Computed values

OSc4Sn (No. 15) by r²SCAN => elastic constant (C46) 10.5 GPa
CoSn2 (C2/m) by r²SCAN => elastic constant (C44) 38.3 GPa, elastic constant (C55) 36.1 GPa, elastic constant (C66) 12.4 GPa, elastic constant (C15) -15.1 GPa, elastic constant (C25) -0.2 GPa, elastic constant (C35) -22.6 GPa
MoNNb (No. 129) by r²SCAN => elastic constant (C11) 562 GPa, elastic constant (C12) 204 GPa, elastic constant (C13) 169 GPa, elastic constant (C33) 533 GPa, elastic constant (C44) 136 GPa, elastic constant (C66) 237 GPa
Y2OS (P4/nmm) by r²SCAN => elastic constant (C11) 168 GPa, elastic constant (C12) 73.1 GPa, elastic constant (C13) 40.4 GPa, elastic constant (C33) 142 GPa, elastic constant (C44) 23.8 GPa, elastic constant (C66) 93.2 GPa
GaIn3Sn2 (No. 65) by r²SCAN => elastic constant (C44) 5.7 GPa, elastic constant (C55) 16.2 GPa, elastic constant (C66) 8.3 GPa
Ag2Sc3Sn4 (No. 12) by r²SCAN => elastic constant (C11) 70.9 GPa, elastic constant (C12) 39.1 GPa, elastic constant (C13) 50.5 GPa, elastic constant (C22) 115 GPa, elastic constant (C23) 75.4 GPa, elastic constant (C33) 101 GPa
Cu2Mg3Pd (No. 164) by r²SCAN => elastic constant (C11) 156 GPa, elastic constant (C12) 58.2 GPa, elastic constant (C13) 40.9 GPa, elastic constant (C33) 175 GPa, elastic constant (C44) 31.5 GPa, elastic constant (C14) -23.6 GPa
VMo2S4 (C2/c) by r²SCAN => elastic constant (C11) 214 GPa, elastic constant (C12) 54.1 GPa, elastic constant (C13) 65.9 GPa, elastic constant (C22) 221 GPa, elastic constant (C23) 53.4 GPa, elastic constant (C33) 148 GPa
Al3PdY4 (No. 123) by r²SCAN => elastic constant (C11) 102 GPa, elastic constant (C12) 58.4 GPa, elastic constant (C13) 59.7 GPa, elastic constant (C33) 89.3 GPa, elastic constant (C44) 49.5 GPa, elastic constant (C66) 61.0 GPa
Ge4HfZr (No. 38) by r²SCAN => elastic constant (C11) 240 GPa, elastic constant (C12) 83.8 GPa, elastic constant (C13) 71.2 GPa, elastic constant (C22) 213 GPa, elastic constant (C23) 71.6 GPa, elastic constant (C33) 176 GPa
La2Mg3Rh2 (C2/m) by r²SCAN => elastic constant (C44) 43.3 GPa, elastic constant (C55) 34.1 GPa, elastic constant (C66) 15.5 GPa, elastic constant (C15) -0.7 GPa, elastic constant (C25) -0.5 GPa, elastic constant (C35) 3.5 GPa
LiO4Ti2 (No. 12) by r²SCAN+U => elastic constant (C44) 43.8 GPa, elastic constant (C55) 41.4 GPa, elastic constant (C66) 92.6 GPa, elastic constant (C15) -1.1 GPa, elastic constant (C25) 1.2 GPa, elastic constant (C35) 7.5 GPa
AgTi2 (No. 139) by r²SCAN => elastic constant (C11) 210 GPa, elastic constant (C12) 42.0 GPa, elastic constant (C13) 109 GPa, elastic constant (C33) 149 GPa, elastic constant (C44) 80.4 GPa, elastic constant (C66) 28.5 GPa
Ba2CaCuF14Ga2 (No. 15) by r²SCAN => elastic constant (C44) 30.5 GPa, elastic constant (C55) 26.0 GPa, elastic constant (C66) 33.1 GPa, elastic constant (C15) -3.9 GPa, elastic constant (C25) -3.2 GPa, elastic constant (C35) 1.5 GPa
Nb2Te2Se (C2/m) by r²SCAN => elastic constant (C46) -23.3 GPa
N2RuSr2 (No. 139) by r²SCAN => elastic constant (C11) 113 GPa, elastic constant (C12) 45.8 GPa, elastic constant (C13) 44.0 GPa, elastic constant (C33) 181 GPa, elastic constant (C44) 30.0 GPa, elastic constant (C66) 52.7 GPa
Ca4P8Sr (No. 12) by r²SCAN => elastic constant (C44) 36.1 GPa, elastic constant (C55) 46.2 GPa, elastic constant (C66) 38.7 GPa, elastic constant (C15) -9.1 GPa, elastic constant (C25) 9.7 GPa, elastic constant (C35) -1.5 GPa
HgPdSm (No. 189) by r²SCAN => elastic constant (C11) 133 GPa, elastic constant (C12) 81.9 GPa, elastic constant (C13) 77.4 GPa, elastic constant (C33) 107 GPa, elastic constant (C44) 33.2 GPa
TaRuRhPt (Pmmm) by r²SCAN => elastic constant (C11) 454 GPa, elastic constant (C12) 234 GPa, elastic constant (C13) 206 GPa, elastic constant (C22) 470 GPa, elastic constant (C23) 194 GPa, elastic constant (C33) 490 GPa
BCoFe (No. 62) by r²SCAN => elastic constant (C11) 385 GPa, elastic constant (C12) 196 GPa, elastic constant (C13) 142 GPa, elastic constant (C22) 328 GPa, elastic constant (C23) 193 GPa, elastic constant (C33) 432 GPa
B4Ta2V (No. 71) by r²SCAN => elastic constant (C11) 616 GPa, elastic constant (C12) 160 GPa, elastic constant (C13) 135 GPa, elastic constant (C22) 498 GPa, elastic constant (C23) 180 GPa, elastic constant (C33) 596 GPa
CoSc2Si2 (No. 12) by r²SCAN => elastic constant (C46) -0.4 GPa
Ge2Ni6Y3 (No. 229) by r²SCAN => elastic constant (C11) 191 GPa, elastic constant (C12) 87.8 GPa, elastic constant (C44) 82.4 GPa
Li7Nb8O24 (P1) by r²SCAN => elastic constant (C45) -0.9 GPa, elastic constant (C46) 0.0 GPa, elastic constant (C56) 0.9 GPa